First-principles data

| Formula | System | Theory | Remark | Result |
|---|---|---|---|---|
| glassy La₂Si₂O₇ | oxygen self-interstitial (Oᵢ) | HSE06 | this method missed its lab check; a learned potential made the glass | SD of vertical charge transition level from E_VBM across defect sites (q: -1 → -2) 0.61 eV |
| glassy Sc₂O₃ | germanium incorporated on the scandium site (Ge_Sc) | HSE06 | this method missed its lab check; a learned potential made the glass | SD of vertical charge transition level from E_VBM across defect sites (q: 0 → +1) 0.21 eV; SD of vertical charge transition level from E_VBM across defect sites (q: 0 → -1) 0.23 eV; SD of vertical charge transition level from E_VBM across defect sites (q: -1 → 0) 0.17 eV |